Calculated properties

crystal & symmetry & method & result \\
\hline
Cd1 O6 Rb2 Se2 & No. 166 & r2SCAN meta-GGA & electron polaron coupling constant α 3.44; binding energy of the electron polaron 130 meV; polaron-renormalized electron effective mass 1.6 m_e; α$_{h}$ 14.2; effective LO phonon energy ħω_LO 37 meV \\
Pt1 Rb2 Te2 & No. 71 & r²SCAN+rVV10 and r²SCAN & electron polaron coupling constant α 1.50; binding energy of the electron polaron 18 meV; polaron-renormalized electron effective mass 0.63 m_e; effective LO phonon energy ħω_LO 11 meV \\